Heusler MnCo2Ge / PBE / total magnetic moment 5.0 μB/formula unit
ZrI2Cl (Pmmn) / r2SCAN+rVV10 / magnetic moment 0.00 μB per formula unit
Cs3NbSn5 (Cmcm) / PBE / total magnetic moment per formula unit 0.00 μB
cubic CrNaCs2Cl6 (Fm-3m, #225) / r2SCAN+U+rVV10 / net moment 0.00 μB/formula unit